1. GaBP₂ (P-4m2, No. 115): GLLB-SC mean electron mass 0.26 m_e